compound; space group; functional; d_interlayer (bulk) [Å]; minimum interlayer atom–atom distance [Å]
Li(NH3)Cl; Cmc21; r2SCAN+rVV10; 6.49; 2.59
RhV2Te6; C2/m; r2SCAN+rVV10; 6.40; 3.62
C6H8Li2O4; P-1; r2SCAN+rVV10; 11.45; 2.24
InTe3; Cmcm; r2SCAN+rVV10; 12.81; 4.06
PbSnS2; Pmc21; r2SCAN+rVV10; 5.72; 3.35